First-principles data

Q: What does DFT (r2SCAN) give for Sr2BiAlS5 (Cmc21)?
A: The powder d_eff is 4.00 pm/V, the largest second-harmonic generation d coefficient for all-parallel polarisations is 7.05 pm/V and the Miller δ is 0.035 pm/V.

Q: What does DFT (r2SCAN) give for Ti2RuPdSb2 (I-42d)?
A: The powder d_eff is 21.9 pm/V, the largest second-harmonic generation d coefficient for all-parallel polarisations is 29.9 pm/V and the Miller δ is 0.004 pm/V.

Task: estimate the DFT (r2SCAN) result for MgZnCo4S8 (F-43m).
Answer: powder d_eff 13.9 pm/V, largest second-harmonic generation d coefficient for all-parallel polarisations 18.9 pm/V, refractive index n 3.368 and Miller δ 0.013 pm/V

Q: What does DFT (r2SCAN) give for sulvanite Cu3VS4 (P-43m)?
A: The powder d_eff is 3.16 pm/V, the largest second-harmonic generation d coefficient for all-parallel polarisations is 4.32 pm/V, the refractive index n is 2.615 and the Miller δ is 0.016 pm/V.

Task: estimate the DFT (r2SCAN) result for Sr2Ga2SiO7 (P21).
Answer: powder d_eff 0.23 pm/V, largest second-harmonic generation d coefficient for all-parallel polarisations 0.40 pm/V and Miller δ 0.029 pm/V

Task: estimate the DFT (r2SCAN) result for Ca2VO3(AsO4) (Cm).
Answer: powder d_eff 3.55 pm/V, largest second-harmonic generation d coefficient for all-parallel polarisations 8.51 pm/V and Miller δ 0.352 pm/V

Q: What does DFT (r2SCAN) give for Au2B2SeS3 (C2)?
A: The powder d_eff is 33.4 pm/V, the largest second-harmonic generation d coefficient for all-parallel polarisations is 58.5 pm/V and the Miller δ is 0.056 pm/V.

Task: estimate the DFT (r2SCAN) result for 21H-SiC (P3m1).
Answer: powder d_eff 6.13 pm/V, largest second-harmonic generation d coefficient for all-parallel polarisations 10.8 pm/V and Miller δ 0.035 pm/V